Computed values

Formula & Space group & Case & Method & ΔH$_{f}$ [eV per atom] & expt. \\
\hline
Sr2SeH2 & I4/mmm & - & RPA@r2SCAN & -1.3 & - \\
Y$_{3}$Fe$_{2}$Ga$_{3}$O$_{12}$ & Ia$\bar{3}$d & - & r2SCAN+U & -2.8 & - \\
Sr$_{2}$RuIrIn$_{4}$ & Amm2 & - & r2SCAN & -0.4 & - \\
AgCdInS$_{3}$ & Cm & - & HSE06 & -0.6 & - \\
Th4SiPTe2 & P2/m & - & r2SCAN+rVV10 & -1.3 & - \\
Ca$_{4}$CuAu & C2/c & - & r2SCAN & -0.3 & - \\
Ca$_{2}$Ni$_{2}$Cu & Immm & - & r2SCAN & -0.1 & - \\
Co$_{3}$Sn$_{2}$ & R$\bar{3}$m & - & r2SCAN & 0.1 & Co3Sn2 (NiAs type, P63/mmc): formation enthalpy -56.4 kJ/mol (298 K) \\
ordered WNbGe$_{0.5}$Si$_{3.5}$ & P4mm & - & SOGGA11 & -0.2 & - \\
Co$_{4}$Be$_{3}$B & P4/mmm & - & r2SCAN & -0.2 & - \\
Ga$_{3}$ZrCl$_{7}$ & Cm & - & r2SCAN+rVV10 & -1.4 & - \\
Rb$_{2}$KCu$_{2}$Cl$_{7}$ & I4/mmm & - & r2SCAN+rVV10 & -1.6 & - \\
MgZnTe2 & P3m1 & - & r2SCAN+rVV10 & -0.7 & - \\
MgCoPtIn & P4/mmm & 2 + 2 superlattice & MACE-MPA-0 (machine-learned potential) & -0.3 & - \\
Cr2Ni3 & I4/mmm & - & r2SCAN & 0.2 & - \\
Tl$_{2}$Ra$_{2}$Cu$_{2}$HgO$_{8}$ & I4mm & - & r2SCAN & -1.3 & - \\
Zn$_{4}$InHg$_{3}$Al$_{4}$ & I4mm & - & PET-OMAD-S (machine-learned potential) & 0.1 & - \\
Ag$_{2}$AuGa$_{4}$ & C2/m & - & r2SCAN & 0.0 & - \\
SrHfS3 & R-3 & - & r2SCAN+rVV10 & -2.1 & - \\
Mo2GaAgO8 & P-3m1 & - & r2SCAN & -1.8 & - \\
Hg$_{2}$Tl$_{7}$ & P$\bar{3}$m1 & - & r2SCAN & 0.0 & - \\
TlSmW$_{2}$O$_{8}$ & C2/c & - & r2SCAN & -2.6 & - \\
CrN$_{2}$ & P6$_{3}$/mmc & - & r2SCANh & -0.2 & - \\
BaCa$_{2}$Mg & P4mm & - & MACE-MPA-0 (machine-learned potential) & 0.0 & - \\